| compound | symmetry | method | result |
|---|---|---|---|
| cubic rubidium sulfide | - | MACE-MPA-0 (machine-learned potential) | unit-cell volume (12 atoms) 478.5 Å³ |
| MnNi2Cu | I4/mmm, No. 139 | PET-OMat-S (machine-learned potential) | unit cell volume (8 atoms) 91.86 Å³ |
| Sn2SiTe3S | Cm | DFT-HSE06 | unit cell volume 513.8 Å³; number of formula units Z 2; volume per atom 36.70 Å³ |
| Hf4ZrS6Se4 | P3m1, No. 156 | PET-OMat-S+D3(BJ) (machine-learned potential) | conventional cell volume (15 atoms) 340.1 Å³ |
| Ge3Sn2C3 | P-6m2 | rev-vdW-DF2 | unit cell volume 172.4 Å³; number of atoms in the cell 8; volume per atom 21.55 Å³ |
| gamma′-tetranickel nitride | - | DFT-PBE | cell volume 51.90 Å³; number of formula units Z 1 |
| B1 zinc selenide | - | PW91 | unit cell volume 153.7 Å³; number of formula units Z 4 |
| Ti2NbB2 | P4/mbm, No. 127 | DFT-HSE06 | unit cell volume 119.2 Å³; number of formula units Z 2 |
| CdCu4 | I4/m, No. 87 | DFT-PBEsol | cell volume V (Z = 2) 129.1 Å³; volume per atom 12.91 Å³ |
| YScIrZn | F-43m, No. 216 | PET-OMAD-S (machine-learned potential) | unit cell volume (16 atoms) 297.3 Å³ |
| Ba2TaAs3 | Cmcm, No. 63 | DFT-PBEsol | volume of the unit cell (24 atoms) 659.3 Å³; volume per atom 27.47 Å³ |
| elpasolite Cs2NaLuF6 | - | DFT-r2SCAN | cell volume V 721.3 Å³; number of atoms in the cell 40 |
| Hf2PdAg | P4/mmm, No. 123 | DFT-HSE06 | unit-cell volume (4 atoms) 76.15 Å³ |
| CsCl-type ScAl | - | MACE-MPA-0 (machine-learned potential) | cell volume (2 atoms) 39.12 Å³ |
| tantalum pentoxide | Cmmm, No. 65 | DFT-r2SCAN | cell volume V (14 atoms) 193.1 Å³ |
| Co2B | Fddd | DFT-r2SCAN | cell volume (48 atoms) 412.8 Å³ |
| BaAg2SiSe4 | I-42m, No. 121 | DFT-HSE06 | cell volume (Z = 2) 423.0 Å³ |
| SrCaC2O6 | R-3, No. 148 | DFT-HSE06 | volume of the conventional unit cell (hexagonal axes) 403.0 Å³; number of atoms in the cell 30 |
| RbSn2AsBr2 | P-6m2, No. 187 | SevenNet-l3i5 (machine-learned potential) | conventional cell volume (Z = 1) 203.9 Å³; volume per atom 33.99 Å³ |
| orthorhombic tungsten monoboride | - | DFT-PBEsol | cell volume 82.10 Å³; number of formula units Z 4; volume per atom 10.26 Å³ |
| MnTiAsP | P3m1, No. 156 | MACE-MPA-0 (machine-learned potential) | unit cell volume 62.10 Å³; number of formula units Z 1 |
| Ta4VMn5 | P4/mmm, No. 123 | r2SCAN+rVV10 | volume of the unit cell (10 atoms) 135.4 Å³ |
| Hf2NS | Pmm2, No. 25 | DFT (LDA) | volume of the conventional unit cell 55.70 Å³; number of atoms in the cell 4 |
| Ru2CdAl3 | Cmmm, No. 65 | DFT (LDA) | volume of the conventional unit cell 169.4 Å³; number of formula units Z 2 |